{"formula": "trigonal Mo3 N4 W1", "sg": "#164", "xc": "PET-MAD-S 1.6 (machine-learned potential)", "unit cell volume [Å³]": 80.13, "number of formula units Z": 1}